With PBEsol, we obtain for PdTe2 (space group P-3m1) (+3% biaxial strain in the (10-10) plane) a density of states within about 0.2 eV of the Fermi level of 0.513 states/eV per atom, a mean Fermi velocity of 6.250 10⁵ m/s, an energy relative to the unstrained cell of 12.03 meV/atom and a mean in-plane stress, positive in tension of 2.728 GPa.

With MVS, we obtain for Ge3Si2C (space group I-4m2, no. 119) (biaxially strained by +1% in the (001) plane) a density of states within about 0.2 eV of the Fermi level of 0.013 states/eV per atom.

Calculations on HfSnS2Se2 (space group Cm, no. 8) with vdW-DF yield a density of states within about 0.2 eV of the Fermi level of 0.170 states/eV per atom.

With LDA, we obtain for Sc2CdGa (space group Fm-3m, no. 225) (at the lattice parameters of Sc2ZnGa) a density of states within about 0.2 eV of the Fermi level of 0.804 states/eV per atom and a mean Fermi velocity of 2.393 10⁵ m/s.

Calculations on Mg2HfZrAu4 (space group P4/mmm) (on the lattice of Mg2HfZrRh4) with HSEsol+SOC yield a density of states within about 0.2 eV of the Fermi level of 0.363 states/eV per atom.

Calculations on Zr3WN4 (space group Pmm2, no. 25) with LDA yield a density of states within about 0.2 eV of the Fermi level of 0.393 states/eV per atom.

With PBEsol, we obtain for a (110)-oriented V4Ru3Co surface (space group P4/mmm, no. 123) (4.2 Å slab) a density of states within about 0.2 eV of the Fermi level of 1.379 states/eV per atom and a largest spin moment on one atom of 0.000 μB.

With MS2, we obtain for BaTiAs2 (space group P63/mmc, no. 194) (biaxially strained by +1.2% in the (0001) plane) a density of states within about 0.2 eV of the Fermi level of 0.250 states/eV per atom.

Calculations on La3PtCu (space group C2/m, no. 12) with SG4 yield a density of states within about 0.2 eV of the Fermi level of 1.004 states/eV per atom.

With r2SCAN, we obtain for MoO2I2 (space group C2/c, no. 15) (P = 2 GPa) a density of states within about 0.2 eV of the Fermi level of 0.128 states/eV per atom.

Calculations on TiNb3Co2Si4 (space group C2, no. 5) with PBEsol yield a density of states within about 0.2 eV of the Fermi level of 0.714 states/eV per atom, a shear modulus (Hill average) of 128.7 GPa, a Young's modulus (Hill average) of 320.9 GPa, a Poisson's ratio (Hill average) of 0.246, a longitudinal speed of sound in a polycrystal of 7.550 km/s and a transverse speed of sound in a polycrystal of 4.379 km/s.

With r2SCAN+rVV10, we obtain for Ru4RhNi (space group P3m1, no. 156) a density of states within about 0.2 eV of the Fermi level of 0.969 states/eV per atom.

With LDA, we obtain for HfTaMo2C4 (space group Cmmm, no. 65) a density of states within about 0.2 eV of the Fermi level of 0.429 states/eV per atom.

With PBEsol, we obtain for Rh3Ag2In (space group P4/mmm, no. 123) a density of states within about 0.2 eV of the Fermi level of 1.184 states/eV per atom, a spin polarisation near the Fermi level of -22.97 % and a largest spin moment on one atom of 0.710 μB.

Calculations on VNi2Al (space group P4/mmm, no. 123) (biaxially strained by -1% in the (001) plane) with r2SCAN+rVV10 yield a density of states within about 0.2 eV of the Fermi level of 0.880 states/eV per atom, a mean Fermi velocity of 3.266 10⁵ m/s, an energy relative to the unstrained cell of 1.028 meV/atom and a mean in-plane stress, positive in tension of -1.726 GPa.

With TASK, we obtain for Mg3GaN3 (space group P4/mmm, no. 123) a density of states within about 0.2 eV of the Fermi level of 0.258 states/eV per atom.

Calculations on La2Zn2I (space group P-6m2, no. 187) with r2SCAN yield a density of states within about 0.2 eV of the Fermi level of 0.939 states/eV per atom, a Drude plasma energy (mean over directions) of 2.816 eV, a Drude plasma energy (in the basal plane) of 2.602 eV, a Drude plasma energy (along c) of 3.203 eV, a resistivity times mean free path, ρλ (mean over directions) of 17.95 10⁻¹⁶ Ω m² and a resistivity times mean free path, ρλ (in the basal plane) of 19.13 10⁻¹⁶ Ω m².

Calculations on Zr6GaSi (space group Pm-3, no. 200) (at the lattice parameters of Nb6GaSi) with PBEsol yield a density of states within about 0.2 eV of the Fermi level of 1.199 states/eV per atom.

Calculations on β-WB (space group Cmcm) with HISS yield a density of states within about 0.2 eV of the Fermi level of 0.301 states/eV per atom and a mean Fermi velocity of 8.065 10⁵ m/s.

With HSEsol, we obtain for Ga4N3P (space group P3m1) a density of states within about 0.2 eV of the Fermi level of 0.039 states/eV per atom.

With r2SCAN+rVV10, we obtain for double perovskite strontium copper tungstate a density of states within about 0.2 eV of the Fermi level of 0.288 states/eV per atom.

Calculations on SnPd2Te3Se3 (space group P3m1, no. 156) with PBEsol (remark: doubtful: it relaxed to a cell whose proportions differ from the given one's by over 8%) yield a density of states within about 0.2 eV of the Fermi level of 0.460 states/eV per atom.

Calculations on manganese disulfide (space group P-3m1, no. 164) (biaxially strained by +1.2% in the (0001) plane) with MVS yield a density of states within about 0.2 eV of the Fermi level of 0.192 states/eV per atom, a mean Fermi velocity of 3.824 10⁵ m/s, a spin polarisation near the Fermi level of 87.79 % and a largest spin moment on one atom of 3.376 μB. In the lab, unstrained MnS2 (Pa-3) shows an ordered moment of 5 μB (for Mn, 4.2 K).

Calculations on WPt2 (space group I4/mmm) with r2SCAN yield a density of states within about 0.2 eV of the Fermi level of 0.492 states/eV per atom and a mean Fermi velocity of 2.591 10⁵ m/s.